Calculated properties

GGA-PBEsol gives ZrTiSe4 (#11) a volume of the unit cell of 253.7 Å³ and a number of formula units Z of 2.
DFT-LDA gives Mo2Sn2S5Se3 (#8) a volume of the unit cell of 508.4 Å³ and a number of formula units Z of 2.
r2SCAN meta-GGA predicts that InMnVBr6 (#149) has a volume of the unit cell (Z = 1) of 260.3 Å³.
r2SCAN meta-GGA gives HfTi2C3 (#71) a volume of the unit cell (Z = 2) of 131.6 Å³.
r2SCAN meta-GGA predicts that Ti3SnO8 (Cmmm) has a volume of the unit cell of 259.9 Å³ and a number of atoms in the cell of 24.
GGA-PBEsol predicts that PtPdAgAl (#99) has a volume of the unit cell of 59.32 Å³ and a number of atoms in the cell of 4.
GGA-PBEsol predicts that Ir5CoAl4 (#123) has a volume of the unit cell (Z = 1) of 132.2 Å³.
r2SCAN meta-GGA predicts that Ba13Nb14O42 (#2) has a volume of the unit cell of 955.0 Å³ and a number of formula units Z of 1.